Formula & Space group & Case & Functional & Result \\
\hline
(110) As$_{2}$GdK$_{3}$S$_{8}$ surface & No. 15 & K termination above As, from the bulk band edges & r2SCAN+rVV10 & surface electron affinity 3.8 eV \\
Cs2PdI2Br4 & I4/mmm & (101) surface, ending in half a plane of I over I, from the bulk band edges & HSE06 & surface electron affinity 5.1 eV \\
HfZrO4 & I41md & (001) surface, ending in 2 O over HfZr, from the bulk band edges & HSE06 & surface electron affinity 3.1 eV \\
Sn2SeTe & - & sheet, +2.4% biaxial strain in its plane & HSE06 & electron affinity 3.5 eV \\
(001) AgAlHg$_{2}$Se$_{4}$ surface & No. 121 & a half-occupied layer of Hg termination above 2 Se, from the bulk band edges & HSE06 & surface electron affinity 4.8 eV \\
(100) ordered Mg$_{0.5}$Hg$_{0.5}$Te surface & No. 31 & 9.2 Å thick film & PBEsol & surface electron affinity 4.0 eV \\
AgPdZr2F11 & C2/m & (11-1) surface, ending in F over F and Zr, from the bulk band edges & HSE06 & surface electron affinity 4.7 eV \\
MgGa2Te4 & I-42m & (101) surface, 5.4 Å film & HSE06 & surface electron affinity 3.9 eV \\
LaLuO$_{3}$ (lanthanum lutetium oxide) & No. 156 & (11$\bar{2}$0) slab, 3.7 Å thick film & HSE06@PBE & surface electron affinity 1.4 eV \\
Cs3Cr2Br9 & P63/mmc & (10-10) surface, ending in half a plane of Cs over Br, from the bulk band edges & r2SCAN+U+rVV10 & surface electron affinity 4.0 eV \\
(101) CaF$_{8}$LiU surface & No. 82 & F termination above F and F, from the bulk band edges & r2SCAN+U & surface electron affinity 6.7 eV \\
(10$\bar{1}$0) AlCOY surface & No. 186 & a half-occupied layer of Al$_{2}$O$_{2}$ termination above YC, from the bulk band edges & r2SCAN & surface electron affinity 2.1 eV \\